DFT results

Ca$_3$MgB$_{16}$ [Pm] | GGA-PBEsol | cell volume (Z = 1) 189.6 Å³ | volume per atom 9.480 Å³
LaRh3B2 [P6/mmm] | GGA-PBEsol | cell volume (Z = 1) 80.04 Å³